Calculated properties

Formula & Symmetry & System & Theory & Remark & Result \\
\hline
Ni$_{3}$Ta$_{2}$S$_{8}$ & Pbam & Ta-site Ti (TiTa), in the growth environment that most promotes this defect & r2SCAN with HSE06 band edges & - & defect formation energy of the 0 charge state for E$_{F}$ at the valence band edge 0.99 eV; defect formation energy of the -1 charge state for E$_{F}$ at the valence band edge 1.20 eV \\
Ga$_{3}$O$_{7}$P & R3m & Ga-site Zn (ZnGa), in the growth environment that most promotes this defect & r2SCAN with HSE06 band edges & further charges may be stable & defect formation energy of the 0 charge state for E$_{F}$ at the valence band edge 1.96 eV; defect formation energy of the -1 charge state for E$_{F}$ at the valence band edge 3.83 eV \\
Ag2ScInO4 & P-3m1 & Sc vacancy, in equilibrium with the phases into which the crystal would decompose & r2SCAN with HSE06 band edges & further charges may be stable & defect formation energy of the +1 charge state for E$_{F}$ at the valence band edge 5.80 eV; defect formation energy of the -1 charge state for E$_{F}$ at the valence band edge 6.26 eV; defect formation energy of the -2 charge state for E$_{F}$ at the valence band edge 6.69 eV; defect formation energy of the -3 charge state for E$_{F}$ at the valence band edge 8.02 eV \\
C17H17NO4Zn & C2 & N vacancy, in equilibrium with the phases into which the crystal would decompose & r2SCAN+rVV10 with HSE06 band edges & - & defect formation energy of the +1 charge state for E$_{F}$ at the valence band edge 0.25 eV; defect formation energy of the 0 charge state for E$_{F}$ at the valence band edge 0.97 eV; defect formation energy of the -1 charge state for E$_{F}$ at the valence band edge 4.60 eV \\
Si & - & substitutional H dopant (HSi), in the growth environment that most promotes this defect & r2SCAN with HSE06 band edges & - & defect formation energy of the +1 charge state for E$_{F}$ at the valence band edge 3.50 eV; defect formation energy of the 0 charge state for E$_{F}$ at the valence band edge 3.89 eV; defect formation energy of the -1 charge state for E$_{F}$ at the valence band edge 4.82 eV; defect formation energy of the -2 charge state for E$_{F}$ at the valence band edge 6.11 eV; defect formation energy of the -3 charge state for E$_{F}$ at the valence band edge 7.87 eV \\
RbSb$_{2}$ & C2/m & Rb-site vacancy (VRb), in the growth environment that most promotes this defect & r2SCAN+rVV10 with HSE06 band edges & - & defect formation energy of the 0 charge state for E$_{F}$ at the valence band edge 0.93 eV; defect formation energy of the -1 charge state for E$_{F}$ at the valence band edge 1.01 eV \\
SrLaAgSe2S & Cmcm & Li on Sr's site, in the growth that favours it most & r2SCAN+rVV10 with HSE06 band edges & further charges may be stable & defect formation energy of the 0 charge state for E$_{F}$ at the valence band edge 1.45 eV; defect formation energy of the -1 charge state for E$_{F}$ at the valence band edge 1.73 eV \\
Al$_{4}$CO$_{4}$ & Cmc2$_{1}$ & C-site vacancy (VC), in the growth environment that most promotes this defect & r2SCAN with HSE06 band edges & further charges may be stable & defect formation energy of the +2 charge state for E$_{F}$ at the valence band edge -1.36 eV; defect formation energy of the +1 charge state for E$_{F}$ at the valence band edge 0.96 eV; defect formation energy of the 0 charge state for E$_{F}$ at the valence band edge 4.17 eV; defect formation energy of the -1 charge state for E$_{F}$ at the valence band edge 8.55 eV; defect formation energy of the -2 charge state for E$_{F}$ at the valence band edge 13.82 eV \\
ZnGa2O4 & Imma & Ce on Zn's site, in the growth that favours it most & r2SCAN with HSE06 band edges & further charges may be stable & defect formation energy of the +2 charge state for E$_{F}$ at the valence band edge -2.19 eV \\
h-BN & P63/mmc & C on N's site, in the growth that favours it most & r2SCAN+rVV10 with HSE06 band edges & further charges may be stable & defect formation energy of the 0 charge state for E$_{F}$ at the valence band edge 1.78 eV; defect formation energy of the -1 charge state for E$_{F}$ at the valence band edge 4.32 eV \\
Y$_{7}$LaO$_{12}$ & C2/c & Y-site vacancy (VY), Wyckoff 4e, fractional coordinates (0, 0.72, 0.25), defect formation energy minimized over allowed chemical potentials & r2SCAN with HSE06 band edges & further charges may be stable & defect formation energy of the +3 charge state for E$_{F}$ at the valence band edge 3.29 eV; defect formation energy of the +2 charge state for E$_{F}$ at the valence band edge 3.84 eV; defect formation energy of the +1 charge state for E$_{F}$ at the valence band edge 4.62 eV; defect formation energy of the 0 charge state for E$_{F}$ at the valence band edge 5.78 eV; defect formation energy of the -1 charge state for E$_{F}$ at the valence band edge 7.31 eV; defect formation energy of the -2 charge state for E$_{F}$ at the valence band edge 8.79 eV \\
MgTi$_{2}$O$_{10}$P$_{2}$ & P2$_{1}$/c & Mg antisite on the Ti site (MgTi), in the growth environment that most promotes this defect & r2SCAN with HSE06 band edges & - & defect formation energy of the +1 charge state for E$_{F}$ at the valence band edge 2.69 eV; defect formation energy of the -1 charge state for E$_{F}$ at the valence band edge 4.75 eV; defect formation energy of the -2 charge state for E$_{F}$ at the valence band edge 6.93 eV \\
Sc$_{3}$YSe$_{6}$ & P2$_{1}$/m & Y-site Pr (PrY), in the growth environment that most promotes this defect & r2SCAN with HSE06 band edges & - & defect formation energy of the 0 charge state for E$_{F}$ at the valence band edge 0.01 eV \\
CuLiO & I4/mmm & O-site C (CO), in the growth environment that most promotes this defect & r2SCAN with HSE06 band edges & - & defect formation energy of the +2 charge state for E$_{F}$ at the valence band edge 8.53 eV; defect formation energy of the +1 charge state for E$_{F}$ at the valence band edge 7.85 eV; defect formation energy of the 0 charge state for E$_{F}$ at the valence band edge 7.55 eV; defect formation energy of the -1 charge state for E$_{F}$ at the valence band edge 8.83 eV; defect formation energy of the -2 charge state for E$_{F}$ at the valence band edge 11.33 eV \\
Ga$_{2}$ZnSe$_{4}$ & P$\bar{4}$2m & Se antisite on the Ga site (SeGa), in the growth environment that most promotes this defect & r2SCAN with HSE06 band edges & - & defect formation energy of the +1 charge state for E$_{F}$ at the valence band edge 0.90 eV; defect formation energy of the 0 charge state for E$_{F}$ at the valence band edge 1.73 eV; defect formation energy of the -1 charge state for E$_{F}$ at the valence band edge 3.00 eV; defect formation energy of the -2 charge state for E$_{F}$ at the valence band edge 5.27 eV; defect formation energy of the -3 charge state for E$_{F}$ at the valence band edge 7.46 eV \\
beta-TeO2 & Pbca & Cl on O's site, site 8c at 0.21 0.08 0.67, in the growth that favours it most & r2SCAN+rVV10 with HSE06 band edges & - & defect formation energy of the +1 charge state for E$_{F}$ at the valence band edge -0.51 eV; defect formation energy of the 0 charge state for E$_{F}$ at the valence band edge 2.27 eV; defect formation energy of the -1 charge state for E$_{F}$ at the valence band edge 4.79 eV \\